{"formula": "amorphous silicon-antimony-tellurium-selenium (10 at.% Si, 14 at.% Sb, 61 at.% Te and 15 at.% Se)", "xc": "r²SCAN+rVV10", "remark": "a learned potential made the glass", "density [g/cm^3]": 5.248, "Young's modulus (Y) [GPa]": 17.651, "average CN": 2.477, "average bond length d_avg [Å]": 2.700, "energy of formation from the elements [eV atom⁻¹]": -0.030}